compound	space group	functional	result
intermetallic Sc3Ir2Zn	P4/mmm, No. 123	DFT (r2SCAN)	average atomic basin volume of scandium from Bader analysis 10.3 Å³; average atomic basin volume of iridium from Bader analysis 25.1 Å³; average atomic basin volume of zinc from Bader analysis 22.2 Å³
Br3Cl6I2Sb	C2/m, No. 12	r2SCAN+rVV10	average atomic basin volume of antimony from Bader analysis 12.2 Å³; average atomic basin volume of iodine from Bader analysis 33.4 Å³; average atomic basin volume of bromine from Bader analysis 35.0 Å³; average atomic basin volume of chlorine from Bader analysis 32.3 Å³